C₁₆H₁₂CuN₈ (C2/c, monoclinic); r2SCAN+rVV10; saturation magnetisation μ_0M_s: 0.029 T
WMoRhRu (Pmmm, orthorhombic); HSE06; E_f: -0.10 eV per atom
Fe₃N₂ (Pnma, orthorhombic); SevenNet-l3i5 (machine-learned potential); Voigt–Reuss–Hill shear modulus: 50.78 GPa; Young's modulus E in the Hill approximation: 139.9 GPa; νH: 0.378; polycrystalline longitudinal sound velocity: 5.938 km s⁻¹; polycrystalline transverse sound velocity: 2.634 km s⁻¹; ΘD (elastic): 427.5 K
Cr₃Nb₉S₁₆ (C2/m, monoclinic); r2SCAN (remark: the magnetic order is undecided); maximum on-site magnetic moment: 3.43 μ_B; saturation magnetisation μ_0M_s: 0.13 T; absolute DOS spin polarization at EF: 25 %